* monoclinic Ca3Ir2B (space group C2/c): DFT (r2SCAN) cell volume (24 atoms) 525.6 Å³
* trigonal ordered Pb2MgSe2.5Te0.5 (space group P-3m1): r2SCAN+SOC cell volume (12 atoms) 328.2 Å³
* L12 Cu3Au: revPBE cell volume (4 atoms) 55.28 Å³
* monoclinic Ag4InGa3Sb4 (space group Pm): hybrid DFT (HSE06) cell volume 266.9 Å³, number of formula units Z 1